First-principles data

r²SCAN with hybrid band edges gives a B0.6Ge0.4O1.7/GaN stack (remark: a learned potential made the glass; this method failed a lab check: barrier for electrons) an electron barrier of 2.789 eV. r²SCAN with HSE06 band edges gives CaSi on Si(111), with segregated Se (remark: this method failed its lab check) an electron barrier of 0.76 eV and a hole barrier of 0.36 eV. r²SCAN+rVV10 with HSE06 band edges predicts that a P6_3/mmc Zr (10-10) contact on I4/mmm Ba4As2O (001) (remark: this method failed a lab check: a barrier's change between two metals on one substrate) has an electron barrier of 0.01 eV and a hole barrier of 1.13 eV. r²SCAN with HSE06 band edges predicts that a film of CaSi on Si (001), with S segregated at the interface (remark: this method failed its lab check) has an electron barrier of 0.63 eV and a hole barrier of 0.49 eV. r²SCAN+rVV10 with HSE06 band edges gives a P4/mmm MnGa (001) contact on P-4m2 CdZnTe2 (001) [zincblende (100)] (remark: this method failed a lab check: a barrier's change between two metals on one substrate) an electron barrier of 1.13 eV and a hole barrier of 0.40 eV. r²SCAN+rVV10 with HSE06 band edges predicts that a Pm-3m SrMg (100) contact on P6_3/mmc YCuO2 (11-20) (remark: this method failed a lab check: a barrier's change between two metals on one substrate) has an electron barrier of 1.13 eV and a hole barrier of 2.80 eV. r²SCAN+rVV10 with HSE06 band edges predicts that a Fd-3m NdPt2 (100) contact on I4_1/a SrZnF4 (001) (remark: this method failed a lab check: a barrier's change between two metals on one substrate; 4f levels left out) has an electron barrier of 0.31 eV and a hole barrier of 7.34 eV. r²SCAN+rVV10 with HSE06 band edges gives a P6_3/mmc Sr (0001) contact on I4/mmm Ba4As2O (001) (remark: this method failed a lab check: a barrier's change between two metals on one substrate) an electron barrier of -0.29 eV and a hole barrier of 1.43 eV.